{"formula": "MgMnCu₄In₂", "sg": "P4/mmm", "xc": "DFT (r2SCAN)", "spontaneous magnetization [T]": 0.39, "P(E_F) [%]": -7}
{"formula": "LiTl₂PuBr₆", "sg": "P2₁/c", "xc": "r2SCAN+U", "spontaneous magnetization [T]": 0.18}